Simulation summary

r2SCAN meta-GGA gives orthorhombic CoPt₂Cu (space group Cmmm) a net magnetic moment μ of 0.0 μB per atom.
r2SCAN meta-GGA predicts that rhombohedral HfTa₂N₂ (space group R3̄m) has a net magnetic moment μ of 0.0 μB per atom.
r2SCAN meta-GGA predicts that orthorhombic Sc₂Ni₃Pt₃ (space group Pmmm) has a net magnetic moment μ of 0.2 μB per atom.
DFT (PBEsol) gives monoclinic FeCo₂Ge₄ (space group C2/m) (+1.6% isotropic strain within the (001) plane) a net magnetic moment μ of 0.1 μB per atom.